Computed values

According to r²SCAN+rVV10 with HSE06 band edges, Fm-3m PbTe(100) on Pbam Ca2SnO4(010) has a valence band offset Ev(film) − Ev(substrate) of 3.14 eV and a conduction band offset Ec(film) − Ec(substrate) of -0.953 eV. Experiment gives Ni5Y (P6/mmm) a density of 7.76 g/cm³ (CaCu5 type, X-ray density from lattice constants). At the r²SCAN level, CaCu5-type Ni5Y shows a theoretical density of 7.99 g/cm³, an energy above the lowest-energy combination of other phases of -33 meV per atom, a crystal binding energy relative to isolated atoms of 4.84 eV/atom and a DOS(EF) of 0.72 per eV per atom. According to r²SCAN, As2Au2KLi2 in R-3m has a colour parameter L* of 67, an a* coordinate in CIELAB color space of 0.00, a CIELAB b* of 14 and a C* value in CIELAB color space of 14. At the Meep, on r²SCAN level, CoPd3Sc4 in P4/mmm shows a dense-line contrast of the mask of 92.6 % and a mask's best-focus shift between two pitches of 10.6 nm. At the r²SCAN+rVV10 level, Bi2NOSr6 in Fm-3m shows an average volume per atom of 27.6 A^3/atom. According to r²SCAN, Fe5Nb2Zr in P63mc has a theoretical density of 7.96 g/cm³, an energy above the lowest-energy combination of other phases of 50 meV per atom, a crystal binding energy relative to isolated atoms of 5.28 eV/atom and a DOS(EF) of 0.78 per eV per atom. At the r²SCAN+rVV10 level, amorphous Si72Ba19Mg9 oxynitride with 59% N (remark: a learned potential made the glass) shows a Cahill-Pohl minimum thermal conductivity at room temperature of 1.1 W m-1 K-1, a high-T Cahill-Watson-Pohl minimum thermal conductivity of 1.3 W m-1 K-1, a longitudinal speed of sound of 6.25 km/s and a transverse sound speed cT of 3.49 km/s. At the r²SCAN+U level, a (1 -1 1)-oriented CaFeLaO6Sb surface in P1 (terminated by O over FeSb, from the bulk band edges) shows a CBM depth below vacuum of 2.59 eV.